Computed values

| Formula | Symmetry | Theory | Remark | Net magnetic moment [μB/formula unit] |
|---|---|---|---|---|
| YbHg2 | P6/mmm | PBEsol | - | 0.00 |
| TaVC2 | R-3m | PBEsol | - | 0.00 |
| Ti4CoPd | P4/mmm | SOGGA | - | 0.40 |
| Ca10AlTi8TaSi10O50 | P-1 | r²SCAN | - | 0.00 |
| BaZn2Sn2 | P4/nmm | r²SCAN | - | 0.00 |
| Ag2MgAlS4 | I-4 | r²SCAN | - | 0.93 |
| Mg4Rh7As6 | Im-3m | revTPSS | - | 0.00 |
| PbGeP2Se6 | P21 | r²SCAN | - | 0.00 |
| CrTiCN | Pm | optB86b-vdW | - | 0.00 |
| RbKF3 | Imma | r²SCAN | - | 1.0 |
| Ba3MnSb2O6 | P-3m1 | PBEsol | other calculations of this phase find no net moment | 4.27 |
| Rb2ReCl6 | Fm-3m | r²SCAN | other calculations of this phase find no net moment | 3.00 |